HSE06 predicts that Ba4PbSe5 (space group I4) has a calculated band gap of 2.9 eV.